compound & symmetry & functional & remark & result \\
\hline
orthorhombic CdBa$_2$As$_2$ & Cmc2$_1$, no. 36 & HSE06+D3 & - & calculated bandgap energy 1.18 eV \\
trigonal TiGe$_2$O$_6$ & P$\bar{3}$1m, no. 162 & r2SCAN & - & magnetic moment per atom 0.00 μB/atom \\
Sr2AlSbO6 & Fm-3m & r2SCAN & - & shear modulus of elasticity 118 GPa; Young modulus 290 GPa \\
orthorhombic VMg$_2$O$_3$ & Immm, no. 71 & r²SCAN+U & - & energy above the convex hull 5 meV atom⁻¹; mass density 4.27 g/cm³ \\
tetragonal Pd$_3$Mg & I4/mmm, no. 139 & r2SCAN & - & EFG tensor eigenvalue V$_{zz}$ for Mg -0.06 ×10²¹ V/m²; EFG asymmetry parameter η at the Mg site 0.00; magnitude of the Mg quadrupole coupling constant 0.289 MHz; highest-frequency Mg NQR line 0.087 MHz \\
Mn2B & I4/mcm & LDA & - & DOS within ~0.2 eV of E$_F$ 0.822 states/eV per atom \\
NiRh3Al8 & Pm-3m & r2SCAN & - & lowest zone-center optical phonon frequency (negative if imaginary) 127.3 cm^-1 \\
ZnSnP$_2$(101) [I$\bar{4}$2d]/ZnGeP$_2$(101) [I$\bar{4}$2d] & - & r²SCAN+rVV10 with dielectric-dependent hybrid r²SCAN band edges & not checked against measurements & valence-band edge of ZnSnP$_2$ above that of ZnGeP$_2$ 0.04 eV; conduction-band edge of ZnSnP$_2$ above that of ZnGeP$_2$ -0.05 eV \\